DFT results

| formula | case | theory | binding energy ((Sc_Hf–V_O)^{••} formed from Sc_Hf^{×} + V_O^{••}, energy released on pairing) [eV] | binding energy ((Sc_Hf–V_O)^{•} formed from Sc_Hf′ + V_O^{••}, energy released on pairing) [eV] | binding energy ((Sc_Hf–V_O)^{×} formed from Sc_Hf′ + V_O^{•}, energy released on pairing) [eV] | binding energy ((Sc_Hf–V_O)′ formed from Sc_Hf′ + V_O^{×}, energy released on pairing) [eV] | binding energy ((Sc_Hf–V_O)′′ formed from Sc_Hf′ + V_O′, energy released on pairing) [eV] |
|---|---|---|---|---|---|---|---|
| baddeleyite-type HfO2 | vacancy on the O sublattice complexed with Sc on the Hf site (VO–ScHf) | HSE | 0.59 | 0.91 | 0.50 | 0.00 | -0.25 |